Calculations on Ru₆Sn₅P (space group Immm) with PET-OMat-S (machine-learned potential) yield a cell volume V of 392.6 Å³, a number of formula units Z of 2 and a volume per atom of 16.36 Å³. With DFT (r2SCAN), we obtain for RuWO₄ (space group P-42₁m) a cell volume V of 130.0 Å³ and a number of formula units Z of 2. Calculations on zinc difluoride (space group I-42d) with DFT (r2SCAN) yield a cell volume V (12 atoms) of 281.2 Å³. Calculations on Cs₂ZnGe₃Se₈ (space group P2₁2₁2₁) with PBE0 yield a cell volume V of 1865 Å³, a number of formula units Z of 4 and a volume per atom of 33.31 Å³. Calculations on Sc₂IrCuAl₄ (space group Pm) with DFT (r2SCAN) yield a cell volume V of 133.8 Å³, a number of formula units Z of 1 and a volume per atom of 16.72 Å³. With r2SCAN+rVV10, we obtain for C₈H₄B₂S₆ (space group P2₁/c) a cell volume V (40 atoms) of 588.4 Å³ and a volume per atom of 14.71 Å³. Calculations on Be3Zn3P4 (space group Pmm2) with DFT (PBEsol) yield a cell volume V of 155.4 Å³, a number of atoms in the cell of 10 and a volume per atom of 15.54 Å³. With r2SCAN+rVV10, we obtain for ThGeSe (space group I4/mmm) a cell volume V of 287.6 Å³ and a number of formula units Z of 4. With DFT (r2SCAN), we obtain for CsRhBr3 (space group Pm-3m) a cell volume V (5 atoms) of 145.4 Å³. With DFT (PBEsol), we obtain for zinc(II) selenide (space group P6₃/mmc) a cell volume V (Z = 2) of 73.87 Å³. With DFT (r2SCAN), we obtain for ordered Mg₀.₄Zn₀.₆Se₀.₂S₀.₈ (space group I-4m2) a cell volume V of 427.2 Å³, a number of atoms in the cell of 20 and a volume per atom of 21.36 Å³. With DFT (PBEsol), we obtain for WMoCSi (space group P3m1) a cell volume V of 49.43 Å³ and a number of atoms in the cell of 4. With DFT (PBEsol), we obtain for ordered MgTe₀.₂₅S₀.₇₅ (space group Pm-3m) a cell volume V (8 atoms) of 157.4 Å³. With DFT (PBEsol), we obtain for Na2MnSnS4 (space group I-4) (remark: doubtful: it relaxed to a cell whose proportions differ from the given one's by over 8%) a cell volume V of 395.0 Å³ and a number of atoms in the cell of 16. With DFT (PBE), we obtain for magnetite (ferroferric oxide) (remark: not the ground state) a cell volume V of 619.8 Å³, a number of formula units Z of 8 and a volume per atom of 11.07 Å³. With vdW-DF-cx, we obtain for Ge₂SnCl₇F (space group Cm) a cell volume V (22 atoms) of 537.8 Å³. Calculations on calcium peroxide (space group P6₃/mmc) with DFT (r2SCAN) yield a cell volume V (Z = 2) of 85.32 Å³ and a volume per atom of 14.22 Å³. Calculations on Co₂CrS₄ (space group P-42m) with rVV10 yield a cell volume V of 132.9 Å³ and a number of atoms in the cell of 7. With DFT (PBE), we obtain for URu2Si2 (space group I4/mmm) a cell volume V (10 atoms) of 164.9 Å³. With DFT (r2SCAN), we obtain for Sc₅Sn₃As (space group P6₃/mcm) a cell volume V (18 atoms) of 401.2 Å³. With vdW-DF-cx, we obtain for TaMo₃S₇Te (space group Cm) a cell volume V (Z = 2) of 455.0 Å³ and a volume per atom of 18.96 Å³. Calculations on rubidium rhodizonate (space group C2/m) with DFT (r2SCAN) yield a cell volume V (28 atoms) of 390.9 Å³ and a volume per atom of 13.96 Å³. With DFT (PBEsol), we obtain for LiNbO2 (space group P63/mmc) a cell volume V (Z = 2) of 75.09 Å³. Calculations on La8As2Sb2SeS3 (space group C2/m) with hybrid DFT (HSE06) yield a cell volume V of 927.2 Å³ and a number of atoms in the cell of 32. With DFT (PBEsol), we obtain for K2LiAlH6 (space group Fm-3m) a cell volume V of 456.0 Å³ and a number of formula units Z of 4. With DFT (r2SCAN), we obtain for Zn₂CoTa₂O₈ (space group C2/c) a cell volume V (52 atoms) of 580.8 Å³. With DFT (r2SCAN), we obtain for Sr₂Pd₃Sn₄Ge (space group P-4m2) a cell volume V (Z = 1) of 237.5 Å³ and a volume per atom of 23.75 Å³. With DFT (PBE), we obtain for lithium metal (space group Im-3m) a cell volume V of 40.63 Å³ and a number of atoms in the cell of 2. With DFT (r2SCAN), we obtain for NaLa₂Y₁₁N₁₃ (space group P4/mmm) a cell volume V of 439.3 Å³ and a number of atoms in the cell of 27. With r2SCAN+rVV10, we obtain for KCuCl₄ (space group P2₁/c) a cell volume V of 299.0 Å³, a number of atoms in the cell of 12 and a volume per atom of 24.92 Å³. With LAK, we obtain for Rb₂NbO₃F (space group I4mm) a cell volume V (14 atoms) of 234.5 Å³. With DFT (r2SCAN), we obtain for Cs2W2O7 (space group P21/c) a cell volume V (Z = 4) of 812.2 Å³.